According to r2SCAN, KBa₃TaO₆ [R3̄c, No. 167] has a cell volume (hexagonal axes) of 1148 Å³, a number of atoms in the cell of 66 and a volume per atom of 17.40 Å³.
According to PBEsol, at 300 K with vibrations, on the crystal relaxed again in that, LaPO₄ [P2₁/c, No. 14] has a cell volume of 307.2 Å³ and a number of formula units Z of 4.